Simulation summary

Au4ZnBi [P4/mmm, No. 123]; DFT (r2SCAN); interband ε2 at 3 eV: 7.9; interband ε2 at 5 eV: 5.2
TaNi4Ga3 [R-3m, No. 166]; DFT (r2SCAN); interband ε2 at 0.5 eV: 46; interband ε2 at 0.75 eV: 36; interband ε2 at 1 eV: 22; interband ε2 at 1.25 eV: 19; interband ε2 at 1.5 eV: 20; interband ε2 at 2 eV: 17
YMgCo2Ge2 [P-3m1, No. 164]; DFT (r2SCAN); interband ε2 at 0.5 eV: 54; interband ε2 at 0.75 eV: 22; interband ε2 at 1 eV: 19; interband ε2 at 1.25 eV: 20; interband ε2 at 1.5 eV: 16; interband ε2 at 2 eV: 12
NbWB2 [Amm2, No. 38]; DFT (r2SCAN); interband ε2 at 0.5 eV: 39; interband ε2 at 0.75 eV: 44; interband ε2 at 1 eV: 34; interband ε2 at 1.25 eV: 26; interband ε2 at 1.5 eV: 27; interband ε2 at 2 eV: 17
Mg4Ga5 [C2/m, No. 12]; DFT (r2SCAN); interband ε2 at 0.5 eV: 106; interband ε2 at 0.75 eV: 69; interband ε2 at 1 eV: 55; interband ε2 at 1.25 eV: 52; interband ε2 at 1.5 eV: 52; interband ε2 at 2 eV: 39
Ir2Cu2Zn5 [P-1, No. 2]; DFT (r2SCAN); interband ε2 at 3 eV: 12; interband ε2 at 5 eV: 8.8
Ba2PtAu3Sb4 [P-4m2]; r²SCAN+rVV10; interband ε2 at 3 eV: 11; interband ε2 at 5 eV: 8.0
Rh3PtGa4 [I4/mmm, No. 139]; DFT (r2SCAN); interband ε2 at 0.5 eV: 30; interband ε2 at 0.75 eV: 20; interband ε2 at 1 eV: 18; interband ε2 at 1.25 eV: 18; interband ε2 at 1.5 eV: 14; interband ε2 at 2 eV: 13
Na4MgIn3 [P-4m2, No. 115]; DFT (r2SCAN); interband ε2 at 0.5 eV: 24; interband ε2 at 0.75 eV: 23; interband ε2 at 1 eV: 16; interband ε2 at 1.25 eV: 14; interband ε2 at 1.5 eV: 25; interband ε2 at 2 eV: 32
Mg8PdSn2 [Immm, No. 71]; DFT (r2SCAN); interband ε2 at 3 eV: 13; interband ε2 at 5 eV: 2.8
VRu2Ir [P1, No. 1]; DFT (r2SCAN); interband ε2 at 0.5 eV: 102; interband ε2 at 0.75 eV: 84; interband ε2 at 1 eV: 74; interband ε2 at 1.25 eV: 58; interband ε2 at 1.5 eV: 50; interband ε2 at 2 eV: 49
Sc6Ga2Al [P-62m]; DFT (r2SCAN); interband ε2 at 0.5 eV: 39; interband ε2 at 0.75 eV: 21; interband ε2 at 1 eV: 19; interband ε2 at 1.25 eV: 29; interband ε2 at 1.5 eV: 24; interband ε2 at 2 eV: 16
BaLa2NbN4 [Cmcm, No. 63]; DFT (r2SCAN); interband ε2 at 3 eV: 4.2; interband ε2 at 5 eV: 6.5
La2Rh5Ge4 [Fmmm, No. 69]; DFT (r2SCAN); interband ε2 at 0.5 eV: 80; interband ε2 at 0.75 eV: 47; interband ε2 at 1 eV: 29; interband ε2 at 1.25 eV: 19; interband ε2 at 1.5 eV: 13; interband ε2 at 2 eV: 15
RhPt6Cu2 [P4_2/mnm, No. 136]; DFT (r2SCAN); interband ε2 at 3 eV: 13; interband ε2 at 5 eV: 4.8
NiRh4In5 [P4/mmm, No. 123]; DFT (r2SCAN); interband ε2 at 0.5 eV: 63; interband ε2 at 0.75 eV: 30; interband ε2 at 1 eV: 22; interband ε2 at 1.25 eV: 17; interband ε2 at 1.5 eV: 15; interband ε2 at 2 eV: 14
CaRhGa2 [Pnma]; DFT (r2SCAN); interband ε2 at 3 eV: 13; interband ε2 at 5 eV: 6.4
BaAu7Ge2 [Cmmm, No. 65]; DFT (r2SCAN); interband ε2 at 3 eV: 11; interband ε2 at 5 eV: 4.6
La6RuRhIn2 [R-3, No. 148]; DFT (r2SCAN); interband ε2 at 0.5 eV: 65; interband ε2 at 0.75 eV: 54; interband ε2 at 1 eV: 39; interband ε2 at 1.25 eV: 29; interband ε2 at 1.5 eV: 27; interband ε2 at 2 eV: 22
BaRh3Cu2 [P6/mmm, No. 191]; DFT (r2SCAN); interband ε2 at 3 eV: 9.9; interband ε2 at 5 eV: 6.9
ScMg2Co [P4mm, No. 99]; DFT (r2SCAN); interband ε2 at 3 eV: 13; interband ε2 at 5 eV: 4.8
Hf3GaCN [P-3m1, No. 164]; DFT (r2SCAN); interband ε2 at 3 eV: 11; interband ε2 at 5 eV: 7.4
ZrNiAl4 [Cmcm, No. 63]; DFT (r2SCAN); interband ε2 at 0.5 eV: 55; interband ε2 at 0.75 eV: 52; interband ε2 at 1 eV: 42; interband ε2 at 1.25 eV: 33; interband ε2 at 1.5 eV: 29; interband ε2 at 2 eV: 28
CaNi2SiP [I4mm, No. 107]; DFT (r2SCAN); interband ε2 at 3 eV: 11; interband ε2 at 5 eV: 6.2
Ca4AgAu5 [P4/mmm, No. 123]; DFT (r2SCAN); interband ε2 at 3 eV: 6.3; interband ε2 at 5 eV: 5.1
La4SnPS2 [P2/m, No. 10]; r²SCAN+rVV10; interband ε2 at 0.5 eV: 7.9; interband ε2 at 0.75 eV: 6.5; interband ε2 at 1 eV: 8.8; interband ε2 at 1.25 eV: 9.3; interband ε2 at 1.5 eV: 8.9; interband ε2 at 2 eV: 7.1
WRu3 [Pmm2]; DFT (r2SCAN); interband ε2 at 0.5 eV: 112; interband ε2 at 0.75 eV: 63; interband ε2 at 1 eV: 52; interband ε2 at 1.25 eV: 50; interband ε2 at 1.5 eV: 44; interband ε2 at 2 eV: 38
Y2Ni12Si7 [P-6, No. 174]; DFT (r2SCAN); interband ε2 at 3 eV: 10; interband ε2 at 5 eV: 8.6
Zr3Pd2Pt [P2_1/m, No. 11]; DFT (r2SCAN); interband ε2 at 0.5 eV: 74; interband ε2 at 0.75 eV: 50; interband ε2 at 1 eV: 37; interband ε2 at 1.25 eV: 32; interband ε2 at 1.5 eV: 27; interband ε2 at 2 eV: 19
Ti2GeSi [Amm2]; DFT (r2SCAN); interband ε2 at 3 eV: 12; interband ε2 at 5 eV: 13
Mg3Ru2CuSn3 [P-62m, No. 189]; DFT (r2SCAN); interband ε2 at 3 eV: 17; interband ε2 at 5 eV: 12
AuIn4 [Ccce, No. 68]; DFT (r2SCAN); interband ε2 at 0.5 eV: 140; interband ε2 at 0.75 eV: 88; interband ε2 at 1 eV: 58; interband ε2 at 1.25 eV: 44; interband ε2 at 1.5 eV: 43; interband ε2 at 2 eV: 22